Computed values

Rb2AgNbS4 in Fddd, at 300 K | r2SCAN+rVV10 | lattice thermal conductivity (a): 0.65 W/(m K) | lattice thermal conductivity (b): 0.35 W/(m K) | lattice thermal conductivity (c): 0.36 W/(m K)
monoclinic Cd$_8$SeS$_3$Te$_4$ in Pm, #6, at 2 gigapascals | GGA-PBEsol | volume: 29 Å³ per atom
orthorhombic Ca$_3$SiAs$_4$ in Pnma, #62 | r2SCAN shifted to the HSE06 gap | theoretical onset above band gap: 0.13 eV | onset of direct absorption at 10 per μm: 2.01 eV | direct absorption at 589 nm: 19 per μm | efficiency of an ideal solar cell 0.5 μm thick by direct absorption: 24.0 %
orthorhombic SrPdPt$_2$O$_6$ (strontium palladium platinum oxide) in Cmmm, #65 | r²SCAN | vibrational free energy (50 K): 69 meV/atom | vibrational free energy (100 K): 67 meV/atom | vibrational free energy (200 K): 59 meV/atom | vibrational free energy (298 K): 43 meV/atom | vibrational free energy (600 K): -41 meV/atom | vibrational free energy (1000 K): -207 meV/atom
monoclinic CsEu$_2$I$_5$ (cesium europium iodide) in P2$_1$/c, #14 | r2SCAN+rVV10 | energy above hull: 0.0 meV/atom | cohesive energy: 3.47 eV/atom | density: 5.50 g/cm³ | formation energy with spin-orbit coupling: -1.847 eV/atom
RuAl(110) on LaScO3(100) (orthorhombic perovskite structure) | r2SCAN+rVV10 with HSE06 band edges | electron barrier: 1.66 eV
monoclinic C$_{12}$H$_{12}$Cl$_2$GaN in P2$_1$, #4 | r2SCAN+rVV10 | distance to the next valence band: 0.00 eV
Na2Cu(CO3)2·3H2O in P21/c | r2SCAN+U+rVV10 | magnetic moment: 0.1 μB per atom
triclinic NaC$_3$H$_2$O$_3$N$_3$·H$_2$O in P-1, #2 | r2SCAN+rVV10 | elastic constant (C11): 30.2 GPa | elastic constant (C12): 15.5 GPa | elastic constant (C13): 23.1 GPa | elastic constant (C22): 112 GPa | elastic constant (C23): 35.0 GPa | elastic constant (C33): 63.7 GPa
orthorhombic intermetallic SrAg$_5$Al$_7$ in Imm2, #44 | r²SCAN | formation energy: -0.1 eV per atom
CuPt-ordered Ga$_2$AsP | r²SCAN | hydrostatic bulk modulus: 79.6 GPa
hexagonal MnS (manganese sulfide) in P6$_3$/mmc, #194, (20-21) surface | r²SCAN | surface energy: 0.7 J/m²